[r2SCAN + spin-orbit coupling] Rb₂Hg₂PdBr₈ (rubidium mercury palladium bromide) (C2/m, no. 12), electron transport: Seebeck coefficient at 900 K (doping 1e+18 per cm³) = -723 μV/K, Seebeck coefficient at 900 K (doping 1e+19 per cm³) = -525 μV/K, Seebeck coefficient at 900 K (doping 1e+20 per cm³) = -325 μV/K, Seebeck coefficient at 900 K (doping 1e+21 per cm³) = -116 μV/K
[r2SCAN + spin-orbit coupling] ScNbO₄ (scandium niobium oxide) (Pnc2, no. 30), electron transport: Seebeck coefficient at 900 K (doping 1e+18 per cm³) = -830 μV/K, Seebeck coefficient at 900 K (doping 1e+19 per cm³) = -632 μV/K, Seebeck coefficient at 900 K (doping 1e+20 per cm³) = -434 μV/K, Seebeck coefficient at 900 K (doping 1e+21 per cm³) = -237 μV/K
[r2SCAN + spin-orbit coupling] β-HgS (F4̄3m, no. 216), electron transport (remark: The undoped crystal's own electrons and holes change the coefficient by 10 μV/K or more up to 10¹⁸ per cm³ at 300 K, up to 10¹⁹ at 600 K and up to 10¹⁹ at 900 K, and the second set's often at heavier doping and lower temperature too. Those values hang on the gap, and on giving electrons and holes the same relaxation time. r2SCAN usually makes a gap too narrow. HSE06 gives these bands a gap of 0.37 eV): Seebeck coefficient at 900 K (doping 1e+18 per cm³) = -40 μV/K, Seebeck coefficient at 900 K (doping 1e+19 per cm³) = -63 μV/K
[r2SCAN + spin-orbit coupling] La6Ge3S14 (P3), electrons: Seebeck coefficient at 900 K (doping 1e+18 per cm³) = -689 μV/K, Seebeck coefficient at 900 K (doping 1e+19 per cm³) = -492 μV/K, Seebeck coefficient at 900 K (doping 1e+20 per cm³) = -296 μV/K, Seebeck coefficient at 900 K (doping 1e+21 per cm³) = -116 μV/K
[r2SCAN + spin-orbit coupling] Ge2 S1 Te1 (P2₁/m, no. 11), holes (remark: The undoped crystal's own electrons and holes change the coefficient by 10 μV/K or more up to 10¹⁸ per cm³ at 600 K and up to 10¹⁹ at 900 K, and the second set's often at heavier doping and lower temperature too. Those values hang on the gap, and on giving electrons and holes the same relaxation time. r2SCAN usually makes a gap too narrow. HSE06 gives these bands a gap of 0.83 eV): Seebeck coefficient at 900 K (doping 1e+18 per cm³) = 230 μV/K, Seebeck coefficient at 900 K (doping 1e+19 per cm³) = 439 μV/K, Seebeck coefficient at 900 K (doping 1e+20 per cm³) = 295 μV/K, Seebeck coefficient at 900 K (doping 1e+21 per cm³) = 121 μV/K
[r2SCAN + spin-orbit coupling] CaIn2P2 (R-3m), holes (remark: The undoped crystal's own electrons and holes change the coefficient by 10 μV/K or more up to 10¹⁸ per cm³ at 900 K, and the second set's often at heavier doping and lower temperature too. Those values hang on the gap, and on giving electrons and holes the same relaxation time. r2SCAN usually makes a gap too narrow. HSE06 gives these bands a gap of 1.12 eV): Seebeck coefficient at 900 K (doping 1e+18 per cm³) = 447 μV/K, Seebeck coefficient at 900 K (doping 1e+19 per cm³) = 312 μV/K, Seebeck coefficient at 900 K (doping 1e+20 per cm³) = 138 μV/K
[HSE06 + spin-orbit coupling] B2 O4 Sr1 (Pbcn, no. 60), electron transport: Seebeck coefficient at 900 K (doping 1e+18 per cm³) = -555 μV/K, Seebeck coefficient at 900 K (doping 1e+19 per cm³) = -358 μV/K, Seebeck coefficient at 900 K (doping 1e+20 per cm³) = -171 μV/K
[HSE06 + spin-orbit coupling] Ba6 Se1 Te5 (C2/m, no. 12), holes: Seebeck coefficient at 900 K (doping 1e+18 per cm³) = 646 μV/K, Seebeck coefficient at 900 K (doping 1e+19 per cm³) = 448 μV/K, Seebeck coefficient at 900 K (doping 1e+20 per cm³) = 256 μV/K, Seebeck coefficient at 900 K (doping 1e+21 per cm³) = 99 μV/K
[HSE06 + spin-orbit coupling] T-YTaO₄, holes: Seebeck coefficient at 900 K (doping 1e+18 per cm³) = 840 μV/K, Seebeck coefficient at 900 K (doping 1e+19 per cm³) = 641 μV/K, Seebeck coefficient at 900 K (doping 1e+20 per cm³) = 443 μV/K, Seebeck coefficient at 900 K (doping 1e+21 per cm³) = 245 μV/K
[HSE06 + spin-orbit coupling] ScP3O9 (Cc), holes (remark: The holes are so heavy that they may hop rather than move in bands, which the calculation assumes): Seebeck coefficient at 900 K (doping 1e+18 per cm³) = 795 μV/K, Seebeck coefficient at 900 K (doping 1e+19 per cm³) = 597 μV/K, Seebeck coefficient at 900 K (doping 1e+20 per cm³) = 398 μV/K, Seebeck coefficient at 900 K (doping 1e+21 per cm³) = 197 μV/K
[HSE06 + spin-orbit coupling] LaTaO₄ (lanthanum tantalum oxide) (Pbca, no. 61), electron transport: Seebeck coefficient at 900 K (doping 1e+18 per cm³) = -639 μV/K, Seebeck coefficient at 900 K (doping 1e+19 per cm³) = -440 μV/K, Seebeck coefficient at 900 K (doping 1e+20 per cm³) = -242 μV/K, Seebeck coefficient at 900 K (doping 1e+21 per cm³) = -62 μV/K
[r2SCAN + spin-orbit coupling] orthorhombic SiS₂, electron transport: Seebeck coefficient at 900 K (doping 1e+18 per cm³) = -677 μV/K, Seebeck coefficient at 900 K (doping 1e+19 per cm³) = -478 μV/K, Seebeck coefficient at 900 K (doping 1e+20 per cm³) = -283 μV/K, Seebeck coefficient at 900 K (doping 1e+21 per cm³) = -111 μV/K
[HSE06 + spin-orbit coupling] TlYS₂ (thallium yttrium sulfide) (R3̄m, no. 166), electron transport: Seebeck coefficient at 900 K (doping 1e+18 per cm³) = -726 μV/K, Seebeck coefficient at 900 K (doping 1e+19 per cm³) = -528 μV/K, Seebeck coefficient at 900 K (doping 1e+20 per cm³) = -331 μV/K, Seebeck coefficient at 900 K (doping 1e+21 per cm³) = -149 μV/K
[HSE06 + spin-orbit coupling] MgZnSe₂ (magnesium zinc selenide) (P4̄m2, no. 115), electron transport: Seebeck coefficient at 900 K (doping 1e+18 per cm³) = -413 μV/K, Seebeck coefficient at 900 K (doping 1e+19 per cm³) = -223 μV/K, Seebeck coefficient at 900 K (doping 1e+20 per cm³) = -79 μV/K
[HSE06 + spin-orbit coupling] O5 Sb2 (C2/c, no. 15), electron transport: Seebeck coefficient at 900 K (doping 1e+18 per cm³) = -468 μV/K, Seebeck coefficient at 900 K (doping 1e+19 per cm³) = -274 μV/K, Seebeck coefficient at 900 K (doping 1e+20 per cm³) = -109 μV/K
[r2SCAN + spin-orbit coupling] MgZnTe₂ (magnesium zinc telluride) (P3m1, no. 156), electron transport: Seebeck coefficient at 900 K (doping 1e+18 per cm³) = -407 μV/K, Seebeck coefficient at 900 K (doping 1e+19 per cm³) = -220 μV/K, Seebeck coefficient at 900 K (doping 1e+20 per cm³) = -102 μV/K
[r2SCAN + spin-orbit coupling] Ba-Pb compound BaPb (Cmcm, no. 63), holes (remark: The undoped crystal's own electrons and holes change the coefficient by 10 μV/K or more up to 10²¹ per cm³ at 300 K, up to 10²¹ at 600 K and up to 10²¹ at 900 K, and the second set's often at heavier doping and lower temperature too. Those values, of which some even have their sign reversed, hang on the overlap, and on giving electrons and holes the same relaxation time. r2SCAN can close a real gap. HSE06 gives these bands no gap): Seebeck coefficient at 900 K (doping 1e+18 per cm³) = -23 μV/K, Seebeck coefficient at 900 K (doping 1e+19 per cm³) = -23 μV/K, Seebeck coefficient at 900 K (doping 1e+20 per cm³) = -22 μV/K, Seebeck coefficient at 900 K (doping 1e+21 per cm³) = -6 μV/K
[HSE06 + spin-orbit coupling] Pt3In7 (Im-3m), holes: Seebeck coefficient at 900 K (doping 1e+18 per cm³) = -3 μV/K, Seebeck coefficient at 900 K (doping 1e+19 per cm³) = -3 μV/K, Seebeck coefficient at 900 K (doping 1e+20 per cm³) = -3 μV/K, Seebeck coefficient at 900 K (doping 1e+21 per cm³) = -5 μV/K
[r2SCAN + spin-orbit coupling] Ru₂Ge₃ (ruthenium germanide) (Pbcn, no. 60), electron transport (remark: The undoped crystal's own electrons and holes change the coefficient by 10 μV/K or more up to 10¹⁹ per cm³ at 600 K and up to 10²⁰ at 900 K, and the second set's often at heavier doping and lower temperature too. Those values, of which some even have their sign reversed, hang on the gap, and on giving electrons and holes the same relaxation time. In the DFT code and without spin-orbit coupling, HSE06 gives these bands a gap of 0.87 eV): Seebeck coefficient at 900 K (doping 1e+18 per cm³) = 210 μV/K, Seebeck coefficient at 900 K (doping 1e+19 per cm³) = -45 μV/K, Seebeck coefficient at 900 K (doping 1e+20 per cm³) = -348 μV/K, Seebeck coefficient at 900 K (doping 1e+21 per cm³) = -174 μV/K
[r2SCAN + spin-orbit coupling] SnSbBS4 (P21), electrons: Seebeck coefficient at 900 K (doping 1e+18 per cm³) = -692 μV/K, Seebeck coefficient at 900 K (doping 1e+19 per cm³) = -494 μV/K, Seebeck coefficient at 900 K (doping 1e+20 per cm³) = -302 μV/K
[r2SCAN + spin-orbit coupling] La2Zr2O5Se2 (I4/mmm), holes: Seebeck coefficient at 900 K (doping 1e+18 per cm³) = 605 μV/K, Seebeck coefficient at 900 K (doping 1e+19 per cm³) = 407 μV/K, Seebeck coefficient at 900 K (doping 1e+20 per cm³) = 219 μV/K, Seebeck coefficient at 900 K (doping 1e+21 per cm³) = 99 μV/K
[r2SCAN + spin-orbit coupling] Ba1 O10 Sc2 Si3 (P2₁/m, no. 11), holes (remark: The holes are so heavy that they may hop rather than move in bands, which the calculation assumes): Seebeck coefficient at 900 K (doping 1e+18 per cm³) = 818 μV/K, Seebeck coefficient at 900 K (doping 1e+19 per cm³) = 620 μV/K, Seebeck coefficient at 900 K (doping 1e+20 per cm³) = 422 μV/K, Seebeck coefficient at 900 K (doping 1e+21 per cm³) = 225 μV/K
[HSE06 + spin-orbit coupling] YWN3 (R3c), electrons: Seebeck coefficient at 900 K (doping 1e+18 per cm³) = -723 μV/K, Seebeck coefficient at 900 K (doping 1e+19 per cm³) = -525 μV/K, Seebeck coefficient at 900 K (doping 1e+20 per cm³) = -327 μV/K, Seebeck coefficient at 900 K (doping 1e+21 per cm³) = -140 μV/K
[r2SCAN + spin-orbit coupling] 1T-PtS₂, holes (remark: The undoped crystal's own electrons and holes change the coefficient by 10 μV/K or more up to 10¹⁸ per cm³ at 600 K and up to 10¹⁹ at 900 K, and the second set's often at heavier doping and lower temperature too. Those values, of which some even have their sign reversed, hang on the gap, and on giving electrons and holes the same relaxation time. r2SCAN usually makes a gap too narrow. HSE06 gives these bands a gap of 1.29 eV): Seebeck coefficient at 900 K (doping 1e+18 per cm³) = -54 μV/K, Seebeck coefficient at 900 K (doping 1e+19 per cm³) = 451 μV/K, Seebeck coefficient at 900 K (doping 1e+20 per cm³) = 367 μV/K, Seebeck coefficient at 900 K (doping 1e+21 per cm³) = 180 μV/K
[HSE06 + spin-orbit coupling] Ti₃B₄ (titanium boride) (Immm, no. 71), holes: Seebeck coefficient at 900 K (doping 1e+18 per cm³) = -3 μV/K, Seebeck coefficient at 900 K (doping 1e+19 per cm³) = -3 μV/K, Seebeck coefficient at 900 K (doping 1e+20 per cm³) = -3 μV/K, Seebeck coefficient at 900 K (doping 1e+21 per cm³) = -2 μV/K
[HSE06 + spin-orbit coupling] Sr-Sn compound Sr₂Sn (Pnma, no. 62), holes: Seebeck coefficient at 900 K (doping 1e+18 per cm³) = -97 μV/K, Seebeck coefficient at 900 K (doping 1e+19 per cm³) = 325 μV/K, Seebeck coefficient at 900 K (doping 1e+20 per cm³) = 216 μV/K, Seebeck coefficient at 900 K (doping 1e+21 per cm³) = 77 μV/K
[r2SCAN + spin-orbit coupling] Mg3ZnO4 (Cmmm), electrons: Seebeck coefficient at 900 K (doping 1e+18 per cm³) = -496 μV/K, Seebeck coefficient at 900 K (doping 1e+19 per cm³) = -300 μV/K, Seebeck coefficient at 900 K (doping 1e+20 per cm³) = -127 μV/K
[HSE06 + spin-orbit coupling] YCuMgTe3 (P21/m), holes: Seebeck coefficient at 900 K (doping 1e+18 per cm³) = 506 μV/K, Seebeck coefficient at 900 K (doping 1e+19 per cm³) = 374 μV/K, Seebeck coefficient at 900 K (doping 1e+20 per cm³) = 189 μV/K, Seebeck coefficient at 900 K (doping 1e+21 per cm³) = 60 μV/K
[HSE06 + spin-orbit coupling] calcium ferrite-type SrIn₂O₄, electron transport: Seebeck coefficient at 900 K (doping 1e+18 per cm³) = -471 μV/K, Seebeck coefficient at 900 K (doping 1e+19 per cm³) = -277 μV/K, Seebeck coefficient at 900 K (doping 1e+20 per cm³) = -110 μV/K
[HSE06 + spin-orbit coupling] ZnSnAs₂ (zinc tin arsenide) (R3m, no. 160), electron transport: Seebeck coefficient at 900 K (doping 1e+18 per cm³) = -78 μV/K, Seebeck coefficient at 900 K (doping 1e+19 per cm³) = -129 μV/K, Seebeck coefficient at 900 K (doping 1e+20 per cm³) = -160 μV/K
[r2SCAN + spin-orbit coupling] CoAsS (Pca21), electrons (remark: The undoped crystal's own electrons and holes change the coefficient by 10 μV/K or more up to 10¹⁹ per cm³ at 900 K, and the second set's often at heavier doping and lower temperature too. Those values hang on the gap, and on giving electrons and holes the same relaxation time. r2SCAN usually makes a gap too narrow. HSE06 gives these bands a gap of 1.73 eV): Seebeck coefficient at 900 K (doping 1e+18 per cm³) = -244 μV/K, Seebeck coefficient at 900 K (doping 1e+19 per cm³) = -623 μV/K, Seebeck coefficient at 900 K (doping 1e+20 per cm³) = -445 μV/K, Seebeck coefficient at 900 K (doping 1e+21 per cm³) = -249 μV/K
[r2SCAN + spin-orbit coupling] Cs(NH3)NH2 (Pnma), holes (remark: The holes are so heavy that they may hop rather than move in bands, which the calculation assumes): Seebeck coefficient at 900 K (doping 1e+18 per cm³) = 816 μV/K, Seebeck coefficient at 900 K (doping 1e+19 per cm³) = 618 μV/K, Seebeck coefficient at 900 K (doping 1e+20 per cm³) = 419 μV/K, Seebeck coefficient at 900 K (doping 1e+21 per cm³) = 215 μV/K